Within PET-OMat-S (machine-learned potential), WTi2C2Si in P6_3/mmc is found to have an elastic constant C44 of 142.3 GPa, a Poisson's ratio (Hill average) of 0.255, a longitudinal speed of sound in a polycrystal of 6.964 km/s, a transverse speed of sound in a polycrystal of 3.994 km/s and an elastic Debye temperature of 575.3 K. Ta2B in Fddd was studied in r2SCAN meta-GGA, where its magnetic moment equals 0.0 μB/atom.